DD-r2SCANH with spin-orbit coupling gives TlOH (P213) a difference between the lowest direct and fundamental band gaps (E_dir − Eg) in DD-r2SCANH of 0.00 eV. PBEsol+DMFT at 600 K, paramagnetic predicts that Li₂Fe₃SbO₈ (P6₃mc, hexagonal) has a largest instantaneous local magnetic moment along one axis from DMFT of 4.74 μB, a largest long-lived local moment along one axis in paramagnetic DMFT of 4.7 μB and a paramagnetic DFT+DMFT gap of 3.1 eV. r2SCAN predicts that FeAg3 (Pm-3m) (remark: not the ground state) has a magnetization M of 0.78 μ_B/atom. r2SCAN gives SrZrN₂ (R-3m, rhombohedral) a static relative permittivity of 178.2.